{"formula": "Nd-Cu-Hg compound Nd2Cu2Hg", "sg": "Cmmm", "xc": "r²SCAN, with independent particles", "k_film(365 nm)": 2.45, "refractive index n of the film at 365 nm": 2.14}
{"formula": "MnPt2Se6", "sg": "C2/m", "xc": "r²SCAN with the gap of HSE06, with independent particles", "k_film(365 nm)": 2.53, "refractive index n of the film at 365 nm": 2.45}
{"formula": "yttrium copper gold antimonide (Y4Cu2AuSb8)", "sg": "I-42m", "xc": "r²SCAN+rVV10, with independent particles", "k_film(365 nm)": 2.89, "refractive index n of the film at 365 nm": 2.44}
{"formula": "Mn-Co compound MnCo", "sg": "Pm-3m", "xc": "r²SCAN, with independent particles", "k_film(365 nm)": 3.73, "refractive index n of the film at 365 nm": 2.95}